First-principles data

crystal & space group & theory & magnetic moment per formula unit [μB] \\
\hline
Th4NiBC2 & Amm2 & r²SCAN & 0.00 \\
rhombohedral Ni3Co3Mo & R3 & r²SCAN & 6.33 \\
Na2Fe2Co5Ni3P6 & P-4m2 & r²SCAN & 0.00 \\
Al2WN4 & Fd-3m & r²SCAN & 0.00 \\